{"formula": "FeIr2", "sg": "C2/m", "xc": "MACE-MPA-0 (machine-learned potential)", "remark": "not the ground state", "unit cell volume [Å³]": 163.7, "number of atoms in the cell": 12}
{"formula": "GeSiO4", "sg": "Cmmm", "xc": "PET-OMat-S+D3(BJ) (machine-learned potential)", "unit cell volume [Å³]": 104.6, "number of formula units Z": 2, "volume per atom [Å³]": 8.713}
{"formula": "La7Ru4C9", "sg": "C2/m", "xc": "r²SCAN", "unit cell volume [Å³]": 726.8, "number of atoms in the cell": 40}
{"formula": "Y2Mn2O7", "sg": "Fd-3m", "xc": "r2SCAN+U", "unit cell volume [Å³]": 974.2, "number of formula units Z": 8}
{"formula": "thortveitite-type Cd2As2O7", "sg": "C2/m", "xc": "PBE", "unit cell volume (22 atoms) [Å³]": 315.9, "volume per atom [Å³]": 14.36}
{"formula": "WMo3S6Se2", "sg": "Imm2", "xc": "SevenNet-0+D3(BJ) (machine-learned potential)", "unit cell volume [Å³]": 428.7, "number of formula units Z": 2}
{"formula": "RhLi7", "sg": "Fm-3m", "xc": "HSE06", "unit cell volume [Å³]": 493.5, "number of atoms in the cell": 32}
{"formula": "Mn2CoPd2", "sg": "I4/mmm", "xc": "r²SCAN", "unit cell volume [Å³]": 138.0, "number of formula units Z": 2, "volume per atom [Å³]": 13.80}
{"formula": "MgEu2CdP3", "sg": "C2/m", "xc": "PBE+U", "unit cell volume [Å³]": 668.6, "number of formula units Z": 4}
{"formula": "ilmenite-type LiNbO3", "sg": "R-3", "xc": "SCAN+rVV10", "unit cell volume (hexagonal axes, 30 atoms) [Å³]": 326.6}
{"formula": "Nd(HF)(BF4)2F", "sg": "P21/m", "xc": "r²SCAN", "unit cell volume (Z = 2) [Å³]": 337.1}
{"formula": "BaBeGe2Te6", "sg": "P1", "xc": "r²SCAN", "unit cell volume (Z = 1) [Å³]": 332.7, "volume per atom [Å³]": 33.27}
{"formula": "WTeO6", "sg": "P4mm", "xc": "PET-OMAD-S (machine-learned potential)", "unit cell volume (Z = 1) [Å³]": 114.1}
{"formula": "AgGeSiTe4", "sg": "C2/m", "xc": "r2SCAN+rVV10", "unit cell volume (Z = 4) [Å³]": 859.3}
{"formula": "NiGa5", "sg": "I4/mcm", "xc": "r²SCAN", "unit cell volume [Å³]": 378.0, "number of atoms in the cell": 24, "volume per atom [Å³]": 15.75}
{"formula": "TiWSi", "sg": "I4mm", "xc": "r²SCAN", "unit cell volume [Å³]": 89.16, "number of atoms in the cell": 6, "volume per atom [Å³]": 14.86}
{"formula": "Ga7P5As2", "sg": "R3m", "xc": "PBEsol", "unit cell volume (hexagonal axes, Z = 3) [Å³]": 874.1, "volume per atom [Å³]": 20.81}
{"formula": "PbTe", "sg": "P63/mmc", "xc": "LAK", "unit cell volume [Å³]": 152.1, "number of formula units Z": 2}
{"formula": "Hf4InSn", "sg": "Cmmm", "xc": "GAM", "unit cell volume (Z = 2) [Å³]": 264.3}
{"formula": "In2Ga3AlAs6", "sg": "P3m1", "xc": "PBE", "unit cell volume [Å³]": 308.8, "number of formula units Z": 1}
{"formula": "Mn3Si", "sg": "P63/mmc", "xc": "PBEsol", "remark": "not the ground state", "unit cell volume [Å³]": 87.45, "number of formula units Z": 2, "volume per atom [Å³]": 10.93}
{"formula": "RhPd3Au5", "sg": "Imm2", "xc": "r²SCAN", "unit cell volume [Å³]": 292.3, "number of formula units Z": 2}
{"formula": "MoZn2Ga", "sg": "P4/mmm", "xc": "PET-OMat-S (machine-learned potential)", "unit cell volume (4 atoms) [Å³]": 58.98}
{"formula": "LaNi", "sg": "Cmcm", "xc": "PBE", "unit cell volume (Z = 4) [Å³]": 184.5}
{"formula": "P12O25", "sg": "P21/m", "xc": "r2SCAN+rVV10", "unit cell volume [Å³]": 897.6, "number of atoms in the cell": 74}
{"formula": "ordered NbWS0.5Se3.5", "sg": "P3m1", "xc": "r2SCAN+D3(BJ)", "unit cell volume (12 atoms) [Å³]": 251.0}
{"formula": "AlB7P8", "sg": "Pmm2", "xc": "r2SCAN+D3(BJ)", "unit cell volume [Å³]": 274.0, "number of formula units Z": 1}
{"formula": "ScRh3B2", "sg": "P-62m", "xc": "PBEsol", "unit cell volume [Å³]": 74.16, "number of atoms in the cell": 6, "volume per atom [Å³]": 12.36}
{"formula": "Nb6AlSn", "sg": "Pm-3", "xc": "r²SCAN", "unit cell volume (Z = 1) [Å³]": 144.3, "volume per atom [Å³]": 18.04}
{"formula": "PaCo6Si4", "sg": "P-6m2", "xc": "r²SCAN", "unit cell volume (Z = 1) [Å³]": 133.8, "volume per atom [Å³]": 12.16}
{"formula": "Zn2HfO4", "sg": "Fd-3m", "xc": "PBE", "unit cell volume [Å³]": 674.1, "number of formula units Z": 8}
{"formula": "Hf2ZrNbN4", "sg": "Cmmm", "xc": "PET-OMat-S (machine-learned potential)", "unit cell volume [Å³]": 185.6, "number of formula units Z": 2, "volume per atom [Å³]": 11.60}